Compound & Symmetry & Theory & Result \\
\hline
Co3H2O10RaV2 & R-3m & r2SCAN+U & J_s 0.16 T \\
CaS8Ti4 & R-3m & r²SCAN & J_s 0.065 T; spin polarization P at the Fermi energy 40 % \\
AuGaTi2 & P4/mmm & r²SCAN & J_s 0.34 T; spin polarization P at the Fermi energy 29 % \\
Tl2VF6 & Immm & r2SCAN+U & J_s 0.075 T \\